First-principles data

V4SbSe8 [F-43m] / r²SCAN / unit cell volume 1191 Å³ / number of formula units Z 4
SnSi3 [P3m1] / PET-OMAD-S (machine-learned potential) / unit cell volume 186.1 Å³ / number of formula units Z 2
UGe3 [Pm-3m] / HSE / unit cell volume 71.93 Å³ / number of formula units Z 1 / volume per atom 17.98 Å³
In2ScAlN4 [Cm] / GGA-PBE / unit cell volume 227.7 Å³ / number of formula units Z 2 / volume per atom 14.23 Å³
Rb2ZnSbH [P21/m] / r2SCAN+rVV10 / unit cell volume 313.6 Å³ / number of atoms in the cell 10 / volume per atom 31.36 Å³
KLaCdO3 [R3m] / r²SCAN / unit cell volume (hexagonal axes) 320.4 Å³ / number of atoms in the cell 18
Rb2KEuCl6 [R-3m] / r2SCAN+rVV10 / unit cell volume (hexagonal axes, Z = 3) 1066 Å³
HfMo5 [P4/mmm] / BEEF-vdW / unit cell volume 100.1 Å³ / number of atoms in the cell 6